Computed values

Compound  Symmetry  System  Theory  248 nm refractive index calculated with the HSE06 hybrid functional  HSE06 birefringence at 248 nm
PdO2  Pbcn  wavelength: 248  HSE06  2.96  0.843